Calculated properties

Cu6SnWS8 (F-43m), holes | HSE06 + SOC | maximum S²σ/τ at 300 K: 17 ×10¹⁰ W/(m K² s) | maximum S²σ/τ at 600 K: 46 ×10¹⁰ W/(m K² s) | maximum S²σ/τ at 900 K: 72 ×10¹⁰ W/(m K² s)
Ba3YInS6 (R-3c), free carriers (electrons) | HSE06 + SOC | maximum S²σ/τ at 300 K: 9.0 ×10¹⁰ W/(m K² s)
SrAu2P4 (Fddd), electrons | HSE06 + SOC | maximum S²σ/τ at 300 K: 18 ×10¹⁰ W/(m K² s) | maximum S²σ/τ at 600 K: 38 ×10¹⁰ W/(m K² s) | maximum S²σ/τ at 900 K: 54 ×10¹⁰ W/(m K² s)
K4Be3O5 (C2/c), free carriers (electrons) | HSE06 + SOC | maximum S²σ/τ at 300 K: 3.0 ×10¹⁰ W/(m K² s) | maximum S²σ/τ at 600 K: 8.0 ×10¹⁰ W/(m K² s) | maximum S²σ/τ at 900 K: 15 ×10¹⁰ W/(m K² s)
Sr7CaPd2O12 (R32), electrons | HSE06 + SOC | maximum S²σ/τ at 300 K: 20 ×10¹⁰ W/(m K² s) | maximum S²σ/τ at 600 K: 28 ×10¹⁰ W/(m K² s) | maximum S²σ/τ at 900 K: 28 ×10¹⁰ W/(m K² s)
Ba4ZrTi3O12 (I4mm), holes | HSE06 + SOC | maximum S²σ/τ at 300 K: 13 ×10¹⁰ W/(m K² s) | maximum S²σ/τ at 600 K: 31 ×10¹⁰ W/(m K² s) | maximum S²σ/τ at 900 K: 47 ×10¹⁰ W/(m K² s)
stannite Cu2CdSnS4, hole carriers | HSE06 + SOC | maximum S²σ/τ at 300 K: 15 ×10¹⁰ W/(m K² s) | maximum S²σ/τ at 600 K: 41 ×10¹⁰ W/(m K² s) | maximum S²σ/τ at 900 K: 71 ×10¹⁰ W/(m K² s)
Zn2TiO4 (Imma), free carriers (electrons) | r2SCAN + SOC | maximum S²σ/τ at 300 K: 5.0 ×10¹⁰ W/(m K² s) | maximum S²σ/τ at 600 K: 15 ×10¹⁰ W/(m K² s) | maximum S²σ/τ at 900 K: 25 ×10¹⁰ W/(m K² s)
SrSn2As2 (R-3m), free carriers (electrons) | HSE06 + SOC | maximum S²σ/τ at 300 K: 24 ×10¹⁰ W/(m K² s) | maximum S²σ/τ at 600 K: 53 ×10¹⁰ W/(m K² s) | maximum S²σ/τ at 900 K: 83 ×10¹⁰ W/(m K² s)
Sr2ZnS3 (Pnma), hole carriers | r2SCAN + SOC | maximum S²σ/τ at 300 K: 8.4 ×10¹⁰ W/(m K² s) | maximum S²σ/τ at 600 K: 14 ×10¹⁰ W/(m K² s) | maximum S²σ/τ at 900 K: 19 ×10¹⁰ W/(m K² s)
InS (Pnnm), hole carriers | r2SCAN + SOC | maximum S²σ/τ at 300 K: 7.0 ×10¹⁰ W/(m K² s) | maximum S²σ/τ at 600 K: 19 ×10¹⁰ W/(m K² s) | maximum S²σ/τ at 900 K: 34 ×10¹⁰ W/(m K² s)
Ba2BiNbO6 (R-3), free carriers (electrons) | HSE06 + SOC | maximum S²σ/τ at 300 K: 9.5 ×10¹⁰ W/(m K² s) | maximum S²σ/τ at 600 K: 29 ×10¹⁰ W/(m K² s) | maximum S²σ/τ at 900 K: 48 ×10¹⁰ W/(m K² s)
Zn2InPN4 (Pmn21), holes | HSE06 + SOC | maximum S²σ/τ at 300 K: 11 ×10¹⁰ W/(m K² s) | maximum S²σ/τ at 600 K: 23 ×10¹⁰ W/(m K² s) | maximum S²σ/τ at 900 K: 32 ×10¹⁰ W/(m K² s)
Ge3As2P (C2/m), free carriers (electrons) | r2SCAN + SOC (remark: The undoped crystal's own electrons and holes change the coefficient by 10 μV/K or more up to 10¹⁸ per cm³ at 600 K and up to 10¹⁹ at 900 K, and the second set's often at heavier doping and lower temperature too. Those values hang on the gap, and on giving electrons and holes the same relaxation time. r2SCAN usually makes a gap too narrow. HSE06 gives these bands a gap of 0.98 eV) | maximum S²σ/τ at 300 K: 17 ×10¹⁰ W/(m K² s) | maximum S²σ/τ at 600 K: 50 ×10¹⁰ W/(m K² s) | maximum S²σ/τ at 900 K: 93 ×10¹⁰ W/(m K² s)
Cu2HgGeTeSe3 (Cm), holes | r2SCAN + SOC (remark: The undoped crystal's own electrons and holes change the coefficient by 10 μV/K or more up to 10¹⁹ per cm³ at 300 K, up to 10²⁰ at 600 K and up to 10²⁰ at 900 K, and the second set's often at heavier doping and lower temperature too. Those values, of which some even have their sign reversed, hang on the overlap, and on giving electrons and holes the same relaxation time. r2SCAN can close a real gap. HSE06 gives these bands a gap of 0.38 eV) | maximum S²σ/τ at 300 K: 10 ×10¹⁰ W/(m K² s) | maximum S²σ/τ at 600 K: 34 ×10¹⁰ W/(m K² s) | maximum S²σ/τ at 900 K: 56 ×10¹⁰ W/(m K² s)
Na3Ir(NO2)6 (R-3m), holes | r2SCAN + SOC | maximum S²σ/τ at 300 K: 16 ×10¹⁰ W/(m K² s) | maximum S²σ/τ at 600 K: 20 ×10¹⁰ W/(m K² s) | maximum S²σ/τ at 900 K: 20 ×10¹⁰ W/(m K² s)
BaAs2F8 (C2/m), free carriers (electrons) | r2SCAN + SOC | maximum S²σ/τ at 300 K: 12 ×10¹⁰ W/(m K² s) | maximum S²σ/τ at 600 K: 23 ×10¹⁰ W/(m K² s) | maximum S²σ/τ at 900 K: 30 ×10¹⁰ W/(m K² s)
SnGeSi2 (I-42d), electrons | r2SCAN + SOC (remark: The undoped crystal's own electrons and holes change the coefficient by 10 μV/K or more up to 10¹⁹ per cm³ at 900 K, and the second set's often at heavier doping and lower temperature too. Those values hang on the gap, and on giving electrons and holes the same relaxation time. r2SCAN usually makes a gap too narrow. HSE06 gives these bands a gap of 0.97 eV) | maximum power factor per unit relaxation time (PF/τ) for Seebeck magnitudes ≥ 100 μV/K at 300 K: 16 ×10¹⁰ W/(m K² s) | maximum power factor per unit relaxation time (PF/τ) for Seebeck magnitudes ≥ 100 μV/K at 600 K: 74 ×10¹⁰ W/(m K² s)
K3AuSe2 (R-3c), hole carriers | r2SCAN + SOC (remark: The holes are so heavy that they may hop rather than move in bands, which the calculation assumes) | maximum S²σ/τ at 300 K: 9.0 ×10¹⁰ W/(m K² s) | maximum S²σ/τ at 600 K: 9.2 ×10¹⁰ W/(m K² s) | maximum S²σ/τ at 900 K: 9.0 ×10¹⁰ W/(m K² s)
Ti3Pt4Sb4 (I-42m), hole carriers | HSE06 + SOC | maximum S²σ/τ at 300 K: 19 ×10¹⁰ W/(m K² s) | maximum S²σ/τ at 600 K: 42 ×10¹⁰ W/(m K² s) | maximum S²σ/τ at 900 K: 53 ×10¹⁰ W/(m K² s)
NiAs-type MgSe, free carriers (electrons) | HSE06 + SOC | maximum power factor per unit relaxation time (PF/τ) for Seebeck magnitudes ≥ 100 μV/K at 300 K: 6.6 ×10¹⁰ W/(m K² s) | maximum power factor per unit relaxation time (PF/τ) for Seebeck magnitudes ≥ 100 μV/K at 600 K: 45 ×10¹⁰ W/(m K² s)
C8H16Au2N8Zn (C2/m), free carriers (electrons) | HSE06 + SOC | maximum S²σ/τ at 300 K: 19 ×10¹⁰ W/(m K² s) | maximum S²σ/τ at 600 K: 35 ×10¹⁰ W/(m K² s) | maximum S²σ/τ at 900 K: 44 ×10¹⁰ W/(m K² s)
C2H9NO6P2 (P-1), hole carriers | HSE06 + SOC | maximum S²σ/τ at 300 K: 9.2 ×10¹⁰ W/(m K² s) | maximum S²σ/τ at 600 K: 15 ×10¹⁰ W/(m K² s)
YNiSb (F-43m), holes | r2SCAN + SOC (remark: The undoped crystal's own electrons and holes change the coefficient by 10 μV/K or more up to 10¹⁹ per cm³ at 600 K and up to 10²⁰ at 900 K, and the second set's often at heavier doping and lower temperature too. Those values hang on the gap, and on giving electrons and holes the same relaxation time. HSE06 gives these bands a gap of 0.39 eV) | maximum power factor per unit relaxation time (PF/τ) for Seebeck magnitudes ≥ 100 μV/K at 300 K: 7.9 ×10¹⁰ W/(m K² s)